[r2SCAN+rVV10] GeO [#29]: mean electron effective mass = 0.95 electron masses
[r2SCAN meta-GGA] NaNpOsO₆ [#163]: mean electron effective mass = 9.50 electron masses
[GGA-PBEsol] NaAgGa₂S₄ [#121]: mean electron effective mass = 0.20 electron masses
[GGA-PBEsol] CaInCl₃ [#63]: mean electron effective mass = 0.51 electron masses
[r2SCAN meta-GGA] NaErWMoO₈ [#82]: mean electron effective mass = 2.70 electron masses
[GGA-PBEsol] ordered Zn₀.₅Hg₀.₅PbS₂ [#111]: mean electron effective mass = 0.29 electron masses
[LAK] RbCdAs [#129]: mean electron effective mass = 0.12 electron masses
[r2SCAN+U] BiNiO₃ [#11]: mean electron effective mass = 2.80 electron masses
[r2SCAN meta-GGA] CaSi₇N₁₀ [#7]: mean electron effective mass = 0.58 electron masses
[r2SCAN+rVV10] beta-PtI₂: mean electron effective mass = 0.69 electron masses
[r2SCAN+rVV10] CsPr2Ag3Te5 [Cmcm]: mean electron effective mass = 0.51 electron masses
[r2SCAN meta-GGA] Sr₂CaBN₃ [#123]: mean electron effective mass = 0.34 electron masses
[r2SCAN meta-GGA] NiAs-type MgTe [P63/mmc], +4.5% biaxial strain in the (0001) plane: mean electron effective mass = 0.29 electron masses
[r2SCAN+rVV10] RbSn2BrCl4 [I4/mcm]: mean electron effective mass = 0.40 electron masses
[r2SCAN+D4] C22H14N2O2S [C2/c], +1.6% biaxial strain in the (100) plane, other dimensions held (remark: doubtful): mean electron effective mass = 4.12 electron masses
[r2SCAN+rVV10] HgAu₂Te₂ [#12]: mean electron effective mass = 0.10 electron masses